According to GGA-PBEsol, WTiO4 [Cmmm] has a unit cell volume of 128.5 Å³ and a number of formula units Z of 2.
At the HISS level, TaHfSi [#69] shows a unit cell volume (24 atoms) of 407.3 Å³ and a volume per atom of 16.97 Å³.
According to r²SCAN, Ti4AlSnB3N [#187] has a unit cell volume (20 atoms) of 245.4 Å³ and a volume per atom of 12.27 Å³.
At the TPSS level, MgTe (magnesium telluride) [#225] shows a unit cell volume (Z = 4) of 212.2 Å³.
According to r²SCAN, FePd9Ga2 [P4/mmm] has a unit cell volume (Z = 1) of 174.8 Å³.
At the SevenNet-l3i5 (machine-learned potential) level, Gd2O3 [P-4m2] shows a unit cell volume of 83.19 Å³ and a number of atoms in the cell of 5.
According to HSE12s, ZrV3P2 [#107] has a unit cell volume (12 atoms) of 166.8 Å³.
According to GGA-PBE, HfSiO4 [I41/amd] has a unit cell volume of 267.2 Å³ and a number of atoms in the cell of 24.